First-principles data

compound  space group  functional  result
defect chalcopyrite zinc gallium selenide  -  r2SCAN+D3  conventional cell volume (Z = 2) 331.8 Å³; volume per atom 23.70 Å³
CsKGe2Br6  Pm, monoclinic  GGA-PBEsol  conventional cell volume 345.3 Å³; number of formula units Z 1; volume per atom 34.53 Å³
iodine trichloride (ICl3)  P-1, triclinic  HSE06+D3  conventional cell volume 268.0 Å³; number of formula units Z 2; volume per atom 33.50 Å³
Sn2Ge9C  P3m1, trigonal  r2SCAN meta-GGA  cell volume (12 atoms) 276.2 Å³
Li4BN2Cl  P4/mmm  GGA-PBEsol  volume of the unit cell 136.9 Å³; number of formula units Z 1
lead dioxide (PbO2)  Fm-3m, cubic  HSE06 hybrid DFT  cell volume V (Z = 4) 146.3 Å³
pyrite-type magnesium peroxide  -  DFT-LDA  unit-cell volume 109.0 Å³; number of atoms in the cell 12
Mn2Fe2Ni  I4mm, tetragonal  SevenNet-0 (machine-learned potential)  unit cell volume 109.3 Å³; number of atoms in the cell 10
Bi2InSb3Te9  Cm, monoclinic  PBE+D3(BJ)  cell volume 959.1 Å³; number of atoms in the cell 30; volume per atom 31.97 Å³
TlLa8Ga15O36  Pm, monoclinic  r2SCANh  unit-cell volume (Z = 1) 805.2 Å³
W2BSi  P-6m2, hexagonal  PET-MAD-S 1.6 (machine-learned potential)  unit-cell volume 52.09 Å³; number of formula units Z 1; volume per atom 13.02 Å³
Ca2MgTe2S  Immm, orthorhombic  GGA-PBEsol  conventional cell volume 321.1 Å³; number of atoms in the cell 12
Cu16B15AsSe16S16  P1  r2SCANh  cell volume V 1007 Å³; number of atoms in the cell 64
ZrCoAs  Pnma, orthorhombic  r2SCAN meta-GGA  unit-cell volume (12 atoms) 180.4 Å³
SnSi2  P3m1, trigonal  DFT-LDA  volume of the conventional unit cell (12 atoms) 284.8 Å³; volume per atom 23.73 Å³
MgGa2Ge2O8  P-3  r2SCAN meta-GGA  volume of the conventional unit cell (Z = 1) 165.1 Å³
HfRuI6  P-31m, trigonal  r2SCAN+D3(BJ)  conventional cell volume (8 atoms) 289.2 Å³
ThOs2Si2  I4/mmm  r2SCAN+rVV10  conventional cell volume 172.8 Å³; number of formula units Z 2
GeSi3  P3m1, trigonal  PET-OMat-S (machine-learned potential)  volume of the conventional unit cell 84.58 Å³; number of formula units Z 1
SrSn2Se3  Pmc21, orthorhombic  GGA-PBEsol  cell volume V 327.9 Å³; number of atoms in the cell 12
fergusonite terbium niobate  -  r2SCAN meta-GGA  cell volume V (24 atoms) 297.8 Å³
Lu2ScTl9  P-3m1, trigonal  GGA-PBE  cell volume V (Z = 1) 318.4 Å³; volume per atom 26.53 Å³
ZrSiGeO6  P2, monoclinic  MACE-MPA-0 (machine-learned potential)  volume of the conventional unit cell 168.0 Å³; number of formula units Z 1
AuAg4  I4/mmm, tetragonal  r2SCAN meta-GGA  cell volume 173.1 Å³; number of formula units Z 2
VAgCd2  P4/mmm, tetragonal  DFT-LDA  unit cell volume 68.10 Å³; number of formula units Z 1
Al2PAs  P-4m2, tetragonal  GFN1-xTB (tight binding)  volume of the conventional unit cell 171.9 Å³; number of formula units Z 2
Ba2Sr4Bi3O2  I4/mmm, tetragonal  r2SCAN+rVV10  cell volume 712.1 Å³; number of formula units Z 2; volume per atom 32.37 Å³
AgCu3S3  R-3  r2SCAN meta-GGA  volume of the conventional unit cell (hexagonal axes, 42 atoms) 716.9 Å³; volume per atom 17.07 Å³
ScZnTl  P63/mmc, hexagonal  GGA-PBEsol  volume of the conventional unit cell (6 atoms) 118.2 Å³
Sc4RuIr3  I4/mmm  r2SCAN meta-GGA  unit cell volume 263.2 Å³; number of formula units Z 2
potassium arsenide (K3As)  P63/mmc, hexagonal  r2SCAN+rVV10  conventional cell volume (Z = 2) 290.9 Å³
K2NaAlH5  Amm2  r2SCAN meta-GGA  unit cell volume 1067 Å³; number of atoms in the cell 72; volume per atom 14.82 Å³